{"compound": "BiAs3Se6", "space_group": "P21/m", "method": "r2SCAN+rVV10", "electron density of states mass [m_e]": 0.63, "effective density of conduction states at 300 K [per cm³]": 1.2e+19, "distance to the next conduction band [eV]": 0.13, "hole mass [m_e]": 0.74, "hole density of states mass [m_e]": 1.6, "effective density of valence states at 300 K [per cm³]": 5.2e+19}
{"compound": "crystalline ScVN2 on amorphous Al2O3 with 7 O/nm² between them", "method": "r²SCAN", "remark": "a learned potential made the glass; this method failed its lab check", "effective work function [eV]": 3.924}
{"compound": "C3H7NO2S", "space_group": "P21/c, monoclinic", "method": "r2SCAN+rVV10 shifted to the HSE06 gap", "refractive index at 589 nm (at 12° from a)": 1.63, "refractive index at 589 nm (along b)": 1.65, "refractive index at 589 nm (at 29° from c)": 1.70}
{"compound": "rock-salt BaO", "space_group": "Fm-3m, cubic", "system": "Zr atom occupying a Ba lattice site, sublattice concentration 1/16", "method": "LDA", "substitution energy [eV]": -0.37}